Simulation summary

r2SCAN gives intermetallic Pd2Pt3Ga2 (C2/m, monoclinic) an optical dielectric constant (real part, 633 nm) of -6.5 and an imaginary part of the dielectric constant at a wavelength of 633 nm of 22.
r2SCAN predicts that YRhPt4 (Cmmm) has a bandwidth of hyperbolic dispersion of 0.00 eV and a mean interband ε″ (800–2500 nm) of 58.